First-principles data

HSE06 gives Sr on Hf's site next to Sr on Hf's site in HfO2 (space group Pca21) a pairing energy (energy cost of separating the pair) for Sr_Hf^{×} + Sr_Hf^{×} ⇌ (Sr_Hf–Sr_Hf)^{×} of 0.24 eV, a pairing energy (energy cost of separating the pair) for Sr_Hf′ + Sr_Hf^{×} ⇌ (Sr_Hf–Sr_Hf)′ of 0.62 eV, a pairing energy (energy cost of separating the pair) for Sr_Hf′′ + Sr_Hf^{×} ⇌ (Sr_Hf–Sr_Hf)′′ of 0.56 eV and a pairing energy (energy cost of separating the pair) for Sr_Hf′′ + Sr_Hf′′ ⇌ (Sr_Hf–Sr_Hf)′′′′ of -0.61 eV.

r2SCAN shifted to the HSE06 gap gives CaAl2SiO6 (space group P21/c) an optical absorption edge at 1 μm⁻¹ (direct transitions only) of 6.69 eV, a computed absorption threshold measured from the band-gap energy of 0.41 eV, an optical absorption edge at 10 μm⁻¹ (direct transitions only) of 7.92 eV, an α_direct at λ = 589 nm of 0.00 per μm and a limiting efficiency of a 0.5-micrometre-thick solar cell based on the direct absorption spectrum of 0.0 %.

MS-B86bl predicts that Pd2AlCd (space group Fm-3m) (remark: doubtful: it includes the strain energy of another functional's geometry) has a formation enthalpy of -0.62 eV/atom.

r2SCAN+SOC predicts that n-type conduction in AuAgTe (space group C2/m) (remark: The undoped crystal's own electrons and holes change the coefficient by 10 μV/K or more up to 10²⁰ per cm³ at 300 K, up to 10²⁰ at 600 K and up to 10²¹ at 900 K, and the second set's often at heavier doping and lower temperature too. Those values, of which some even have their sign reversed, hang on the overlap, and on giving electrons and holes the same relaxation time. r2SCAN can close a real gap. HSE06 gives these bands no gap) has a Seebeck coefficient S at T = 900 K and doping concentration 1e+18 cm⁻³ of 19 μV/K, a Seebeck coefficient S at T = 900 K and doping concentration 1e+19 cm⁻³ of 19 μV/K, a Seebeck coefficient S at T = 900 K and doping concentration 1e+20 cm⁻³ of 16 μV/K and a Seebeck coefficient S at T = 900 K and doping concentration 1e+21 cm⁻³ of -16 μV/K.

r2SCAN+rVV10 gives PaGa2PbBr8 (space group P2/m) a volume per atom of 35.5 Å3/atom.

r2SCAN gives SnPd6Ca5 (space group Immm) a Vzz at the Sn nucleus of -2.25 ×10²¹ V/m² and an asymmetry parameter of the electric field gradient at Sn of 0.32.

r2SCAN+rVV10 gives Al2AgKCl8 (space group R-3) an average partial charge on potassium by Bader partitioning of 0.90 e, an average partial charge on silver by Bader partitioning of 0.66 e, an average partial charge on aluminum by Bader partitioning of 2.46 e and an average partial charge on chlorine by Bader partitioning of -0.81 e.

r2SCAN+rVV10 gives MgSn3Se4 (space group R-3m) a Vzz at the Mg nucleus of 0.33 ×10²¹ V/m², an asymmetry parameter of the electric field gradient at Mg of 0.00, a modulus of the magnesium nuclear quadrupole coupling e²Qq/h of 1.60 MHz and a highest Mg NQR frequency of 0.480 MHz.